DFT results

A (110)-oriented surface of half-Heusler TaRuSb (TaRuSb-terminated, with TaRuSb beneath, from the bulk band edges) was studied in HSE06 hybrid DFT, where its surface ionization energy equals 4.64 eV.
Within r2SCAN meta-GGA, orthorhombic LaInSe2 (Pmn2_1) is found to have a lowest optical-branch frequency at the BZ center (negative for an imaginary mode) of 39.21 cm^-1.
Within r2SCAN meta-GGA, a (100)-oriented surface of orthorhombic CuBiS2 (Fdd2) (5.7 Å film) is found to have a surface ionization energy of 4.96 eV.
Within r²SCAN+rVV10, RbBiSe2 (R-3m) is found to have a convex hull distance ΔE_hull of 0.0 meV per atom, a crystal binding energy relative to isolated atoms of 3.11 eV/atom, a density of 5.94 g/cm³ and a ΔEf with SOC of -0.840 eV/atom.
Within HSE03+SOC, trigonal CaLaAuCu (P3m1) (on the lattice of CaLaIrCu) is found to have a computed Eg of 0.00 eV.
Within r2SCAN meta-GGA, cubic LaRuGa3 (Pm-3m) is found to have an absolute value of eQV_zz/h at the ruthenium nucleus of 26.5 MHz and a position of the highest-frequency peak in the ruthenium NQR spectrum of 7.95 MHz.
Y2NiAg (Amm2) (on the lattice of Y2PtAg) was studied in DFT (PBEsol), where its lowest optical-branch frequency at the BZ center (negative for an imaginary mode) equals 90.60 cm^-1.
Ta4RhC2 (Cmcm) was studied in r2SCAN meta-GGA, where its ΔHf equals -0.62 eV/atom.
Within r²SCAN+rVV10, amorphous Sb25As23Ge12Se40 (remark: a learned potential made the glass) is found to have a constant-volume specific heat (harmonic approximation, 100 K) of 0.204 J/(g K), a constant-volume specific heat (harmonic approximation, 150 K) of 0.240 J/(g K), a constant-volume specific heat (harmonic approximation, 200 K) of 0.257 J/(g K), a constant-volume specific heat (harmonic approximation, 250 K) of 0.266 J/(g K), a constant-volume specific heat (harmonic approximation, 300 K) of 0.271 J/(g K) and a constant-volume specific heat (harmonic approximation, 400 K) of 0.276 J/(g K).
orthorhombic CaSc2S4 (Cmcm) was studied in r2SCAN meta-GGA, where its high-frequency dielectric constant equals 6.82, its index of refraction equals 2.61, its birefringence magnitude equals 0.055, its reflectance in the transparent region below the gap equals 0.199, its αel equals 22.9 Å³ per formula unit and its wavenumber of the highest-lying longitudinal polar phonon equals 407 cm^-1.
Within r2SCAN meta-GGA, rhombohedral Pu2Os3Si (R-3m) is found to have a total DOS at the Fermi energy calculated with SOC of 1.24 per eV per atom.
Within r²SCAN+rVV10, tetragonal La5SnSb4 (I4/m) is found to have a stiffness coefficient c16 of 20.3 GPa.
Within MACE-MPA-0 (machine-learned potential), Ti5WMn4 (P4/mmm) (remark: without LO-TO splitting) is found to have a highest phonon wavenumber at q = 0 (without LO–TO splitting) of 268 cm^-1.
Zn_In in wurtzite indium mononitride (P6_3mc) was studied in r²SCAN with HSE06 band edges, where its number of unpaired electrons (q = 0) equals 1 and its number of unpaired electrons (q = -1) equals 0.00.
Within PET-OMat-S (machine-learned potential), tetragonal MnPtCu2 (I4/mmm) (+3% uniaxial strain along [110]) is found to have a ΔE vs. the undeformed cell of 5.555 meV per atom and a stress along the uniaxial loading direction (positive for tension) of 4.240 GPa.
Within r2SCAN meta-GGA, rhombohedral Ni2Al3Si (R3m) (spin-orbit: if heavy) is found to have a logarithmically averaged phonon energy ħω_log of 24.4 meV, a clean-limit λL (r2SCAN, SOC-corrected where applicable) of 32 nm, an intrinsic coherence length ξ0 (r²SCAN, SOC-corrected where applicable) of 4236 nm and a product λ⟨ω²⟩ of EPC constant and mean square phonon frequency in r2SCAN, with any SOC correction of 319 meV².
Within r2SCAN meta-GGA, tetragonal ScNiRhGe3 (I4/mmm) is found to have a Ge 4s orbital occupancy per atom of 1.4, a centre of gravity of the occupied Ge 4s states with respect to the Fermi energy of -9.24 eV, a Ge 4p orbital occupancy per atom of 2.9 and a centre of gravity of the occupied Ge 4p states with respect to the Fermi energy of -3.84 eV.
Within SCAN, tetragonal Ni2PtMn (P4/mmm) (remark: doubtful: it includes the strain energy of another functional's geometry) is found to have a ΔHf of -0.42 eV/atom.
Within r²SCAN+U, rhombohedral Y2NiTiO6 (R3) is found to have a computed electronic band gap Eg in the nonpolar reference state of 3.46 eV.
Within HSE06 hybrid DFT, pyrochlore Sm2Ru2O7 (remark: 4f levels left out) is found to have a computed Eg (direct) of 1.76 eV.
Within r²SCAN with HSE06 band edges, Sb_Ga in cubic Ga8SbAs7 (F-43m) (site 16e at 0.62 0.62 0.62) (remark: further charges may be stable) is found to have a (2+/+) thermodynamic transition level above the valence band edge of 0.33 eV, a (2+/+) thermodynamic transition level below the conduction band edge of 0.58 eV, a (+/0) thermodynamic transition level above the valence band edge of 0.75 eV and a (+/0) thermodynamic transition level below the conduction band edge of 0.17 eV.
Tl2NbO3F (I4mm) was studied in r2SCAN meta-GGA (remark: doubtful), where its hole conductivity effective mass (directional harmonic mean) equals 1.681 m_e.
Within r2SCAN meta-GGA, orthorhombic BaPt2B (Ima2) is found to have a volume of 21.0 Å³/atom.
Within r²SCAN+rVV10 shifted to the HSE06 gap, tetragonal Rb4GaBr5 (I4) is found to have a direct absorption onset at α = 1 μm⁻¹ of 4.40 eV, a computed excess of the optical onset over the energy gap of 0.02 eV, a direct absorption onset at α = 10 μm⁻¹ of 4.40 eV, a direct absorption coefficient at 589 nm of 0.00 per μm and a photovoltaic efficiency limit of a 0.5 μm film from direct optical transitions of 0.0 %.